{"formula": "monoclinic Sr2HfZrO6", "sg": "Cm", "xc": "r2SCAN+D3(BJ)-ATM", "remark": "doubtful", "harmonic average of the effective mass of holes over crystal directions [m_0]": 3.005}
{"formula": "monoclinic Sc2Zr2O7", "sg": "C2/m", "xc": "r²SCAN", "remark": "doubtful", "harmonic average of the effective mass of holes over crystal directions [m_0]": 2.717}
{"formula": "orthorhombic Cs2PdTe2", "sg": "Immm", "xc": "mBEEF", "harmonic average of the effective mass of holes over crystal directions [m_0]": 0.875}
{"formula": "rhombohedral Y2ScInO6", "sg": "R-3", "xc": "GGA-PBEsol", "remark": "doubtful", "harmonic average of the effective mass of holes over crystal directions [m_0]": 1.423}
{"formula": "trigonal YHBrI", "sg": "P-3m1", "case": "nanosheet, 1 layer", "xc": "rVV10", "harmonic average of the effective mass of holes over crystal directions [m_0]": 1.125}
{"formula": "Pb3Sb2O8", "sg": "C2/m", "case": "-1.5% biaxial strain in the (001) plane", "xc": "LDA", "harmonic average of the effective mass of holes over crystal directions [m_0]": 1.317}
{"formula": "Cs2Mg2PAs", "sg": "P4mm", "xc": "GGA-PBEsol", "remark": "doubtful", "harmonic average of the effective mass of holes over crystal directions [m_0]": 0.742}
{"formula": "orthorhombic Cs2AuBr", "sg": "Cmcm", "xc": "GGA-PBEsol", "harmonic average of the effective mass of holes over crystal directions [m_0]": 0.466, "G_VRH [GPa]": 5.94, "isotropic Young's modulus in the Voigt–Reuss–Hill (VRH) scheme [GPa]": 15.20, "Poisson's ratio (Voigt–Reuss–Hill average)": 0.279, "polycrystalline longitudinal elastic wave velocity vl [km/s]": 1.918}
{"formula": "orthorhombic gallium oxide bromide", "sg": "Pmmn", "xc": "HLE17", "remark": "doubtful", "harmonic average of the effective mass of holes over crystal directions [m_0]": 1.608}
{"formula": "tetragonal Cs2PbCl5Br", "sg": "I4mm", "xc": "LDA", "remark": "doubtful", "harmonic average of the effective mass of holes over crystal directions [m_0]": 1.334}
{"formula": "tetragonal Rb2Cu2TiS4", "sg": "P4_2/mcm", "case": "+1% biaxial strain in the (001) plane, other dimensions held", "xc": "GGA-PBEsol", "remark": "doubtful", "harmonic average of the effective mass of holes over crystal directions [m_0]": 1.189}
{"formula": "LiLuPdSn", "sg": "F-43m", "xc": "r2SCAN+rVV10", "harmonic average of the effective mass of holes over crystal directions [m_0]": 0.211}
{"formula": "triclinic Cs2AlInC4O12", "sg": "P-1", "xc": "HSE", "remark": "doubtful: two programs disagree under PBEsol", "harmonic average of the effective mass of holes over crystal directions [m_0]": 4.971}
{"formula": "monoclinic PbMg2CdZn2Se6", "sg": "Cm", "xc": "HLE16", "remark": "doubtful", "harmonic average of the effective mass of holes over crystal directions [m_0]": 2.160}
{"formula": "orthorhombic Pb4SnS3Te2", "sg": "Imm2", "xc": "TASK", "remark": "doubtful: the cells may differ in a second way, such as a distortion that only some of them made, so their differences needn't come from the stated change", "harmonic average of the effective mass of holes over crystal directions [m_0]": 0.146}
{"formula": "orthorhombic Al3BP3Sb", "sg": "Amm2", "xc": "OFR2", "harmonic average of the effective mass of holes over crystal directions [m_0]": 0.286}